Simulation summary

| compound | symmetry | functional | result |
|---|---|---|---|
| ZrTiVMn$_{2}$Ni | No. 8 | DFT (r2SCAN) | M$_{tot}$ per f.u. 1.88 μ_B |
| PbSnSe$_{2}$ | No. 31 | r2SCANh | total spin moment per formula unit 0.00 μB |
| SrLaO$_{2}$I | No. 63 | r2SCAN+rVV10 | magnetic moment per formula unit 0.00 μB |
| marcasite-type RuP2 | Pnnm | hybrid DFT (HSE06) | magnetic moment per formula unit 0.00 μB |